* hexagonal InGaO3: MS2 unit cell volume 115.5 Å³, number of formula units Z 2, volume per atom 11.55 Å³
* Nb2Ru (P4/mmm): HSE06 hybrid DFT unit cell volume 97.71 Å³, number of atoms in the cell 6, volume per atom 16.29 Å³
* Sc5Ag2 (Ibam, no. 72): r2SCAN meta-GGA unit cell volume (28 atoms) 623.6 Å³
* Pd3TeSe3 (Cm): r2SCAN meta-GGA unit cell volume (14 atoms) 291.3 Å³
* Be5Zr (P6/mmm, no. 191): r2SCAN meta-GGA unit cell volume (6 atoms) 62.40 Å³
* Hf2N2O (I4/mmm, no. 139): PET-OMat-S+D3(BJ) (machine-learned potential) unit cell volume 171.7 Å³, number of formula units Z 2
* HfSi4C5 (P3m1): DFT (PBEsol) unit cell volume (10 atoms) 113.5 Å³, volume per atom 11.35 Å³
* ScGe (Cmcm): DFT (PBE) unit cell volume 154.5 Å³, number of formula units Z 4, volume per atom 19.31 Å³
* Mg2V2O7 (C2/m): HSEsol unit cell volume 258.3 Å³, number of formula units Z 2
* Y5BiSb4 (R-3m, no. 166): r2SCAN+rVV10 unit cell volume (hexagonal axes, Z = 3) 895.8 Å³
* SiGe (Cm): DFT (PBE) unit cell volume 441.7 Å³, number of formula units Z 10
* scheelite-type AgTcO4: DFT-LDA unit cell volume (24 atoms) 292.2 Å³
* Cu2HgTiS4 (I-42m, no. 121): DFT (PBE) unit cell volume 332.7 Å³, number of formula units Z 2, volume per atom 20.79 Å³
* Mg2Bi (I4/mmm, no. 139): DFT (PBE) unit cell volume 155.7 Å³, number of formula units Z 2, volume per atom 25.95 Å³
* PrFeTl (Pnma, no. 62): DFT (PBE) unit cell volume (12 atoms) 286.3 Å³
* Sr2CoO3Cl (Cmme, no. 67): r2SCAN+U+rVV10 unit cell volume (28 atoms) 430.6 Å³, volume per atom 15.38 Å³
* W3Se3S2Te (Cm, no. 8): HSE06+D3 unit cell volume 364.6 Å³, number of atoms in the cell 18
* MgSeO4 (Pmn21, no. 31): DFT (PBEsol) unit cell volume (12 atoms) 142.1 Å³
* SrCu2Ge (R-3m, no. 166): r2SCAN meta-GGA unit cell volume (hexagonal axes) 243.5 Å³, number of formula units Z 3, volume per atom 20.29 Å³
* Zn8S7Se (P3m1): Stillinger-Weber (force field) unit cell volume 322.9 Å³, number of formula units Z 1, volume per atom 20.18 Å³
* Rb2ScAgF6 (R-3, no. 148): DFT-LDA unit cell volume (hexagonal axes) 467.7 Å³, number of formula units Z 3
* hcp Re: rev-vdW-DF2 unit cell volume (2 atoms) 29.48 Å³, volume per atom 14.74 Å³
* YB4 (P4/mbm, no. 127): PET-MAD (a learned potential that was trained on r2SCAN), at its own relaxed structure and not DFT's unit cell volume (Z = 4) 203.6 Å³
* rhombohedral Ni3C: rev-vdW-DF2 unit cell volume (hexagonal axes) 233.4 Å³, number of atoms in the cell 24, volume per atom 9.724 Å³
* RbAg2SbS4 (P3221, no. 154): B3LYP unit cell volume 697.2 Å³, number of atoms in the cell 24, volume per atom 29.05 Å³
* elpasolite Cs2NaLaBr6 (Fm-3m): r2SCAN+rVV10 unit cell volume 1507 Å³, number of atoms in the cell 40
* YSc2AlO6 (R3, no. 146): DFT (PBEsol) unit cell volume (hexagonal axes) 367.6 Å³, number of atoms in the cell 30
* Li2SnV2O6 (Pnma, no. 62): r2SCAN+U unit cell volume (Z = 4) 446.2 Å³, volume per atom 10.14 Å³
* Pr2Au3In5 (Cmc21): r2SCAN meta-GGA unit cell volume 943.6 Å³, number of formula units Z 4, volume per atom 23.59 Å³
* Sc3AgAl3Ge2 (P-62m): DFT (PBEsol) unit cell volume 158.7 Å³, number of formula units Z 1
* MoRu8 (I4/mmm): HSE06 hybrid DFT unit cell volume 243.0 Å³, number of formula units Z 2
* LiGa2BrCl6 (Cc, no. 9): r2SCAN+rVV10 unit cell volume 1043 Å³, number of formula units Z 4, volume per atom 26.07 Å³